Simulation summary

With r²SCAN+rVV10, we obtain for Nb3SbTe3 (P63/m) a unit cell volume (14 atoms) of 359.0 Å³.